Calculated properties

| formula | symmetry | method | remark | total spin moment [μB/formula unit] |
|---|---|---|---|---|
| hexagonal NbTeSe | P6₃mc | vdW-DF3-opt2 | - | 0.00 |
| Tl2MnBr6 | Fm-3m | GGA-PBEsol | another spin order may be lower | 3.00 |
| usovite-type Ba₂CaCuFe₂F₁₄ | - | r2SCAN+U | the magnetic order is undecided | 0.00 |
| tetragonal Pd₃FeAg₂ | P4/mmm | BLYP | another spin order may be lower | 3.76 |
| MgAl2SiN4 | I-42m | HSE06 | - | 0.00 |
| rhombohedral AuGaO₂ | R3̄m | r2SCAN+rVV10 | - | 0.00 |
| monoclinic FeCo₄Pd₅PtCu | Pm | GGA-PBEsol | another spin order may be lower | 12.54 |
| monoclinic Sr₂NbMoO₆ | C2/m | r2SCAN+rVV10 | - | 0.00 |